DFT results

We ran DFT (r2SCAN) on Ag2ZnGeS4 (Pmn21) and found that its gap slope with pressure is 43.5 meV/GPa, its computed gap slope with log volume is -2.77 eV, its computed least direct gap slope with log volume is -2.77 eV and its hydrostatic bulk modulus is 63.6 GPa.
When Fm-3m LaN(100) on P4mm BaTiO3(100) is calculated with r2SCAN+rVV10, the work of separation is 1.82 J/m² and the shortest distance across is 1.97 Å.
We ran r2SCAN+U on Tl2CdMnF6 (Fm-3m) and found that its field gradient Vzz (Tl) is -0.013 ×10²¹ V/m², its field gradient's asymmetry (Tl) is 0.00, its field gradient Vzz (Cd) is 0.00 ×10²¹ V/m², its field gradient Vzz (Mn) is 0.023 ×10²¹ V/m², its field gradient's asymmetry (Mn) is 0.00 and its quadrupole coupling size (Mn) is 0.186 MHz.
When Sc<sub>2</sub>Mn<sub>2</sub>GeSiC (Cm, No. 8) is calculated with r2SCAN with spin–orbit coupling, the magnetic anisotropy energy is 0.028 meV per magnetic atom.
When orthorhombic Cu<sub>2</sub>ZnSiSe<sub>4</sub> is calculated with hybrid DFT (HSE06), the computed least direct gap is 1.68 eV and the computed band gap with spin-orbit coupling is 1.66 eV. As measured, it has a smallest direct gap of 2.35 eV (wurtz-stannite, 300 K) and a band gap of 2.2 eV (orthorhombic, wurtzite-derived).
We ran hybrid DFT (HSE06) on LuPbH (P-6m2, No. 187) and found that its computed band gap with spin-orbit coupling is 0.00 eV.
We ran MACE-MPA-0 (machine-learned potential) on KAu<sub>2</sub>P (I-42d, No. 122) (remark: doubtful) and found that its volume is 31.6 Å³/atom.
When Gd<sub>5</sub>Bi<sub>3</sub> (Pnma, No. 62) is calculated with r2SCAN+rVV10, the formation energy is -0.90 eV/atom.
We ran HSE12 on the (11-20) surface of La2PtAl (R3m) (11.3 Å film) and found that its work function is 3.25 eV.
We ran DFT (r2SCAN) on Zr<sub>12</sub>Zn<sub>3</sub>Al (P4/mmm, No. 123) and found that its mean interband ε2 from 800 to 2500 nm is 52.
We ran r2SCAN+rVV10 on CrTe2F (R-3m) and found that its nearest neighbours (Te–F) is 2.27 Å and its nearest neighbours (Cr–Te) is 2.71 Å.
We ran r2SCAN+U+rVV10 on Rb<sub>3</sub>Mn<sub>2</sub>SnCl<sub>9</sub> (P-3m1, No. 164) and found that its mean Bader charge (Rb) is 0.89 e, its mean Bader charge (Mn) is 1.46 e, its mean Bader charge (Sn) is 1.36 e and its mean Bader charge (Cl) is -0.77 e.